Computed values

* Ca2PdPt [Fm-3m, No. 225]: r2SCAN (remark: metallic, and in good metals electrons carry most of the heat) electronic thermal conductivity from the Wiedemann–Franz law at room temperature 80 W/(m·K), Pugh's ratio B/G 2.70, longitudinal sound velocity 3.76 km s⁻¹, transverse sound velocity 1.87 km s⁻¹, average elastic wave velocity v_m 2.10 km s⁻¹, Debye temperature (Θ_D) 227 K, minimum lattice thermal conductivity κ_min 0.55 W/(m·K)
* BaSn2Cl6 [P-31m, No. 162]: r2SCAN+rVV10 net magnetic moment μ 0.00 Bohr magnetons per atom
* Zr3Zn5 [Cmcm, No. 63]: r2SCAN mean atoms-in-molecules (AIM) basin volume for Zr 15.9 Å^3, mean atoms-in-molecules (AIM) basin volume for Zn 18.3 Å^3
* Pd4AuBi [C2/m, No. 12]: r2SCAN average Pd Bader charge -0.12 e, average Au Bader charge -0.25 e, average Bi Bader charge 0.72 e